First-principles data

r²SCAN + SOC run on AgTaS3 (Cmcm, orthorhombic) (remark: The undoped crystal's own electrons and holes change the coefficient by 10 μV/K or more up to 10¹⁹ per cm³ at 300 K, up to 10²⁰ at 600 K and up to 10²⁰ at 900 K, and the second set's often at heavier doping and lower temperature too. Those values hang on the gap, and on giving electrons and holes the same relaxation time. r2SCAN usually makes a gap too narrow. HSE06 gives these bands a gap of 0.41 eV) finished: undoped Seebeck coefficient α at 300 K (scattering rate ∝ DOS) = 2 uV/K, undoped Seebeck coefficient α at 600 K (scattering rate ∝ DOS) = 13 uV/K, undoped Seebeck coefficient α at 900 K (scattering rate ∝ DOS) = 21 uV/K
PBEsol+D3 run on InAl2P2Sb (P3m1, trigonal), Si_P defect (next to 3 Al and 1 In), 25% Si finished: DOS within ~0.4 eV of EF = 0.176 states/eV per atom
r²SCAN run on KSi2P3 (C2/c, monoclinic) finished: energy above hull (E_hull) = 0.0 meV per atom, cohesive energy (E_coh) = 3.83 eV atom⁻¹, density = 2.30 g cm⁻³
r²SCAN run on CaLa2HfO6 (R3, rhombohedral) (remark: doubtful) finished: hole eff. mass (directional harmonic avg.) = 2.307 m_0